DFT results

## sulvanite copper niobium sulfide, point defect F<sub>S</sub>
r²SCAN with HSE06 band edges results
transition level above valence band (+1/0): 1.75 eV
transition level below conduction band (+1/0): 0.88 eV
transition level above valence band (0/-1): 2.50 eV
transition level below conduction band (0/-1): 0.13 eV

## BaAu2O4 (I41/a), C on O's site
hybrid DFT (HSE06) results
remark: further charges may be stable
transition level above valence band (0/-1): 2.11 eV
transition level below conduction band (0/-1): 0.99 eV
transition level above valence band (-1/-2): 2.62 eV
transition level below conduction band (-1/-2): 0.48 eV

## Ge(SO₃)₂ (#14), Dy replacing Ge
hybrid DFT (HSE06) results
remark: further charges may be stable; 4f levels left out
transition level above valence band (+1/0): 1.28 eV
transition level below conduction band (+1/0): 3.79 eV
transition level above valence band (0/-1): 2.32 eV
transition level below conduction band (0/-1): 2.75 eV

## Na<sub>3</sub>Cd<sub>2</sub>AsO<sub>6</sub> (C2/m), point defect V<sub>Cd</sub>
hybrid DFT (HSE06) results
transition level above valence band (-1/-2): 1.25 eV
transition level below conduction band (-1/-2): 1.72 eV

## zinc-blende CdTe (F-43m), As on Te's site
DD-RSH-CAM results
remark: further charges may be stable
transition level above valence band (+1/0): 0.12 eV
transition level below conduction band (+1/0): 1.85 eV
transition level above valence band (0/-1): 0.46 eV
transition level below conduction band (0/-1): 1.51 eV
experiment: CdTe (F-43m): defect level above the valence band 0.1 eV (for As, acceptor, Te site)

## YAlTeO<sub>6</sub> (P-31c), point defect Sb<sub>Te</sub>
r²SCAN with HSE06 band edges results
remark: further charges may be stable
transition level above valence band (0/-1): 1.57 eV
transition level below conduction band (0/-1): 4.07 eV

## Mg<sub>2</sub>CdO<sub>3</sub> (P-3m1), point defect Al<sub>Mg</sub>
hybrid DFT (HSE06) results
remark: further charges may be stable
transition level above valence band (+1/0): 3.62 eV
transition level below conduction band (+1/0): 0.03 eV

## CuIn<sub>2</sub>PS<sub>2</sub> (I-4m2), point defect P<sub>S</sub>
DD-RSH-CAM results
remark: further charges may be stable
transition level above valence band (0/-1): 0.95 eV
transition level below conduction band (0/-1): 0.40 eV

## Ca<sub>4</sub>P<sub>6</sub>O<sub>19</sub> (P-1), point defect Ca<sub>i</sub>
r²SCAN with HSE06 band edges results
remark: further charges may be stable
transition level above valence band (+2/0): 4.43 eV
transition level below conduction band (+2/0): 3.01 eV

## Ga4TiO8 (C2/m), Si on Ga's site, site 4i at 0.46 0 0.29
hybrid DFT (HSE06) results
remark: further charges may be stable
transition level above valence band (+1/0): 3.62 eV
transition level below conduction band (+1/0): 0.65 eV

## CuPN<sub>2</sub> (I-42d), point defect O<sub>N</sub>
DD-RSH-CAM results
transition level above valence band (+1/-1): 2.81 eV
transition level below conduction band (+1/-1): 1.32 eV

## AgGaP<sub>2</sub>Se<sub>6</sub> (P-31c), point defect Sb<sub>Se</sub>
r²SCAN+rVV10 with HSE06 band edges results
transition level above valence band (+1/0): 0.39 eV
transition level below conduction band (+1/0): 0.97 eV
transition level above valence band (0/-1): 1.06 eV
transition level below conduction band (0/-1): 0.30 eV

## MgSnSb<sub>2</sub> (I-42d), point defect V<sub>Mg</sub>
r²SCAN+rVV10 with HSE06 band edges results
transition level above valence band (0/-2): 0.34 eV
transition level below conduction band (0/-2): 0.68 eV

## YScSe3 (C2/m), N on Se's site, site 8j at 0.24 0.16 0.25
hybrid DFT (HSE06) results
transition level above valence band (0/-1): 0.01 eV
transition level below conduction band (0/-1): 1.43 eV

## Hf<sub>3</sub>N<sub>4</sub> (hafnium(IV) nitride) (C2/m), point defect Nb<sub>Hf</sub>, Wyckoff site 4i, x = 0.23, y = 0, z = 0.73
hybrid DFT (HSE06) results
remark: further charges may be stable
transition level above valence band (+1/0): 1.89 eV
transition level below conduction band (+1/0): 0.00 eV

## rutile magnesium fluoride (P4<sub>2</sub>/mnm), point defect Cu<sub>i</sub>
hybrid DFT (HSE06) results
transition level above valence band (+2/+1): 3.41 eV
transition level below conduction band (+2/+1): 6.06 eV
transition level above valence band (+1/0): 7.82 eV
transition level below conduction band (+1/0): 1.65 eV
transition level above valence band (0/-1): 7.90 eV
transition level below conduction band (0/-1): 1.57 eV

## Sr<sub>2</sub>TaN<sub>3</sub> (C2/c), point defect V<sub>Sr</sub>, 8f (0.24, 0.2, 0.86)
r²SCAN with HSE06 band edges results
remark: further charges may be stable
transition level above valence band (0/-2): 1.03 eV
transition level below conduction band (0/-2): 2.48 eV

## Ge4TeSe3 (R3m), N on Se's site
r²SCAN+rVV10 with HSE06 band edges results
transition level above valence band (0/-1): 0.00 eV
transition level below conduction band (0/-1): 0.36 eV

## α-alumina (R-3c), V<sub>O</sub>-Ge<sub>Al</sub> associate
hybrid DFT (HSE06) results
remark: Ge_Al–v_O can rearrange into a lower defect
transition level above valence band (-1/-2): 6.66 eV
transition level below conduction band (-1/-2): 1.44 eV

## MgCd<sub>2</sub>ZnTe<sub>4</sub> (I-4), point defect F<sub>Te</sub>
hybrid DFT (HSE06) results
transition level above valence band (+1/-1): 1.50 eV
transition level below conduction band (+1/-1): 0.64 eV

## amorphous InGaZnO<sub>4</sub>, point defect As<sub>In</sub>, mean across sites
hybrid DFT (HSE06) results
remark: this method failed its lab check; a learned potential made the glass; often metastable
transition level above valence band (+2/+1): 2.58 eV
transition level below conduction band (+2/+1): 0.11 eV

## GaS (gallium(II) sulfide) (P-6m2), point defect As<sub>S</sub>, on the 2i site with fractional coordinates 2/3, 1/3, 0.15
r²SCAN+rVV10 with HSE06 band edges results
transition level above valence band (0/-1): 0.50 eV
transition level below conduction band (0/-1): 1.89 eV

## MgIn<sub>2</sub>SnAs<sub>4</sub> (I-42m), point defect V<sub>As</sub>
r²SCAN+rVV10 with HSE06 band edges results
remark: further charges may be stable
transition level above valence band (+1/-1): 0.73 eV
transition level below conduction band (+1/-1): 0.19 eV

## rock salt magnesium oxide, point defect Ti<sub>Mg</sub>
PBE0 results
transition level above valence band (+2/+1): 3.45 eV
transition level above valence band (+1/0): 5.34 eV

## Sr<sub>2</sub>CuGaO<sub>3</sub>S (P4/nmm), point defect Mg<sub>Cu</sub>
hybrid DFT (HSE06) results
transition level above valence band (+1/0): 2.04 eV
transition level below conduction band (+1/0): 0.02 eV

## Ag<sub>2</sub>CdO<sub>4</sub> (I4<sub>1</sub>/a), point defect Ag<sub>i</sub>
hybrid DFT (HSE06) results
remark: further charges may be stable
transition level above valence band (+2/+1): 0.64 eV
transition level below conduction band (+2/+1): 1.51 eV
transition level above valence band (+1/0): 2.14 eV
transition level below conduction band (+1/0): 0.01 eV

## AgC<sub>3</sub>O<sub>5</sub>N<sub>5</sub> (P2<sub>1</sub>/c), point defect V<sub>O</sub>, 4e (0.1, 0.66, 0.47)
hybrid DFT (HSE06) results
transition level above valence band (+1/0): 0.40 eV
transition level below conduction band (+1/0): 2.29 eV

## Ba<sub>2</sub>TiOF<sub>6</sub> (Cc), point defect V<sub>F</sub>, Wyckoff position 4a (0.32, 0.46, 0.05)
r²SCAN with HSE06 band edges results
remark: further charges may be stable; Its formation energy is below zero at every Fermi level, so either the crystal takes up this defect in bulk, or a competing phase that would limit it isn't listed
transition level above valence band (+1/0): 4.20 eV
transition level below conduction band (+1/0): 1.66 eV

## TiSn2O4 (P42/mbc), V on Ti's site
r²SCAN with HSE06 band edges results
transition level above valence band (+1/0): 0.30 eV
transition level below conduction band (+1/0): 1.65 eV
transition level above valence band (0/-1): 0.89 eV
transition level below conduction band (0/-1): 1.06 eV

## Cs<sub>3</sub>Tb<sub>2</sub>DyS<sub>6</sub> (C2/m), vanadium substituting for dysprosium
hybrid DFT (HSE06) results
remark: 4f levels left out
transition level above valence band (+1/0): 0.52 eV
transition level below conduction band (+1/0): 2.48 eV
transition level above valence band (0/-1): 1.87 eV
transition level below conduction band (0/-1): 1.12 eV

## zinc-blende GaSb (F-43m), interstitial Fe
r²SCAN+rVV10 with HSE06 band edges results
remark: further charges may be stable
transition level above valence band (+1/0): 0.64 eV
transition level below conduction band (+1/0): 0.24 eV

## amorphous AlN, point defect Si<sub>Al</sub>, mean across sites
DFT (r2SCAN) results
remark: the same calculation in HSE06 failed its lab check in oxides; a learned potential made the glass
transition level above valence band (+1/0): 2.28 eV
transition level above valence band (0/-1): 1.98 eV
transition level above valence band (+1/-1): 2.13 eV